First-principles data

We ran r2SCAN+rVV10 on SiSeF8 [P3] and found that its unit cell volume (Z = 2) is 289.6 Å³.
We ran DFT (r2SCAN) on Cr4AlB6 [Cmmm] and found that its unit cell volume is 186.8 Å³ and its number of atoms in the cell is 22.
When BaCaCl6In2 [R3] is calculated with r2SCAN+rVV10, the unit cell volume (hexagonal axes) is 922.2 Å³, the number of formula units Z is 3 and the volume per atom is 30.74 Å³.
When RuIr2CuAl4 [P4mm] is calculated with DFT (r2SCAN), the unit cell volume (Z = 1) is 106.0 Å³ and the volume per atom is 13.24 Å³.
We ran DFT (r2SCAN) on Sc6OsZn5 [Cmmm] and found that its unit cell volume (Z = 2) is 433.9 Å³.
We ran DFT (r2SCAN) on Cu2Mn2S4Sr [P2/m] and found that its unit cell volume (9 atoms) is 187.6 Å³.
We ran BEEF-vdW on BiGeSb3SiZn2 [P1] and found that its unit cell volume (8 atoms) is 243.5 Å³.
We ran DFT (r2SCAN) on La3N11Si6 [P4bm] and found that its unit cell volume is 504.4 Å³, its number of atoms in the cell is 40 and its volume per atom is 12.61 Å³.
When Ba2NdO6Ru [Fm-3m] is calculated with DFT (PBEsol), the unit cell volume (Z = 4) is 578.8 Å³ and the volume per atom is 14.47 Å³.
We ran r2SCAN+U+rVV10 on Cl6LiMnRu [P312] and found that its unit cell volume is 188.3 Å³, its number of atoms in the cell is 9 and its volume per atom is 20.92 Å³.
We ran DFT (PBEsol) on AlGa5N5P [P3m1] and found that its unit cell volume is 149.3 Å³, its number of formula units Z is 1 and its volume per atom is 12.45 Å³.
When Al2S3 [R-3c] is calculated with DFT (r2SCAN), the unit cell volume (hexagonal axes, 30 atoms) is 516.0 Å³.
We ran DFT (r2SCAN) on AlPt2Y2 [C2/c] and found that its unit cell volume is 415.4 Å³ and its number of formula units Z is 4.
When As3B2Ga2Sb [R3m] is calculated with MACE-MPA-0 (machine-learned potential), the unit cell volume (hexagonal axes, 24 atoms) is 476.9 Å³.
We ran DFT (PBEsol) on BIn3N2P2 [P-4m2] and found that its unit cell volume (Z = 1) is 132.5 Å³.
When Ba4O12Pb3Ti [R-3c] is calculated with hybrid DFT (HSE06), the unit cell volume (hexagonal axes, Z = 6) is 1770 Å³.
We ran DFT (r2SCAN) on CoMnP2Y [I-4m2] and found that its unit cell volume (Z = 2) is 139.1 Å³.
We ran PET-OMat-S (machine-learned potential) on face-centered cubic Mo and found that its unit cell volume is 63.88 Å³ and its number of atoms in the cell is 4.
We ran DFT (r2SCAN) on HfIrLiSi [F-43m] and found that its unit cell volume (16 atoms) is 231.6 Å³.
We ran DFT (PBEsol) on CsCl-type LuPd and found that its unit cell volume (Z = 1) is 39.03 Å³.
When ThSi [Pnma] is calculated with vdW-DF3-opt2, the unit cell volume (Z = 4) is 192.1 Å³.
When γ-InSe [R3m] is calculated with r2SCAN+D4, the unit cell volume (hexagonal axes, Z = 6) is 358.1 Å³.
When RbAgSeTe2 [C2/c] is calculated with MACE-MPA-0 (machine-learned potential), the unit cell volume (Z = 4) is 684.5 Å³.
We ran PET-OMat-S (machine-learned potential) on AuH3K [I4/mmm] and found that its unit cell volume (20 atoms) is 304.4 Å³.